Calculated properties

* HgCd₃S₄ (space group No. 160), +2% biaxial strain in the (11-20) plane: GGA-PBEsol median optical transition energy E_med 4.232 eV, strain energy per atom 5.162 meV atom⁻¹, mean biaxial stress (tension positive) 1.787 GPa
* ZnNa₂GeCl₆ (space group No. 146): vdW-DF3-opt1 enthalpy of formation -1.45 eV/atom
* α-Sm2S3 (space group Pnma), no spin: HSE (remark: 4f levels left out) calculated E_gap 1.49 eV [experiment: Sm2S3 (orthorhombic, Pnma): band gap = 1.71 eV]
* Ge₂SiS₄ (space group No. 14), F at the S position, site 4e at 0.25 0.54 0.41, in the growth that favours it most: r²SCAN+rVV10 with HSE06 band edges (remark: further charges may be stable) formation energy (charge +1, Fermi level at VBM) -0.65 eV, formation energy (charge 0, Fermi level at VBM) 1.35 eV, formation energy (charge -1, Fermi level at VBM) 3.35 eV
* TiYO₃F (space group No. 12): r²SCAN ρ_calc 4.16 g/cm3, signed distance to the hull of all other phases (positive above) 38 meV atom⁻¹, energy of cohesion 6.78 eV/atom
* C₁₈H₁₀FeN₄ (space group No. 2): HSE calculated min. direct gap 2.01 eV, calculated band gap including spin-orbit coupling 1.99 eV
* Bi₄Ag₃ScBa₂ (space group No. 115): r²SCAN+rVV10 Sc atomic magnetic moment μ(Sc) 0.25 μ_B
* NiTa₂ (space group No. 139): DFT-LDA calculated E_gap 0.00 eV [experiment: NiTa2 (C16, I4/mcm): band gap = 0 eV (a metal, no gap)]
* Mg₂Na₂KH₇ (space group No. 139): r²SCAN+rVV10 me* 0.49 m_e
* osbornite (titanium nitride), +0.5% biaxial strain in the (001) plane: r²SCAN ρλ figure of merit for basal-plane transport 6.098 10⁻¹⁶ Ω m², c-axis resistivity–mean free path product 6.022 10⁻¹⁶ Ω m², strain energy per atom 1.059 meV atom⁻¹, mean biaxial stress (tension positive) 3.451 GPa
* amorphous Ni69Co25P6: r²SCAN (remark: a learned potential made the glass; some cells are partly ordered) density d 8.73 g/cm3
* Ge2BiSbSe6 (space group R3): DFT-LDA enthalpy of formation -0.26 eV/atom
* SnGe₃S₄ (space group No. 47): DFT-LDA electronic DOS in a window of about ±0.2 eV centered on the Fermi energy 0.035 states/eV per atom
* MnRbTe₂ (space group No. 119): r²SCAN+rVV10 shear modulus 10.0 GPa, Young's modulus 26.4 GPa, Poisson coefficient 0.32, ρ_calc 4.76 g/cm3, modulus of hydrostatic compression 25.1 GPa, elastic anisotropy (universal index) 2.2
* FeZnGe2O6 (space group R3): r²SCAN electronic DOS in a window of about ±0.2 eV centered on the Fermi energy 0.494 states/eV per atom, degree of spin polarisation around EF -99.21 %, largest atomic spin magnetic moment 3.648 μ_B
* Sn₄CuNi₂Co (space group No. 156), +3.38% shear strain between [0001] and [11-20]: r²SCAN mean nearest-neighbour distance 2.540 Å, smallest first-neighbour distance of nickel 2.506 Å, maximum first-shell Ni–neighbour separation r_max 2.659 Å